DFT results

DFT-r2SCAN predicts that tetragonal AlPdCaSi2 (I-4m2, tetragonal) has an electron-phonon resistivity at 300 K of 14.3 μΩ-cm.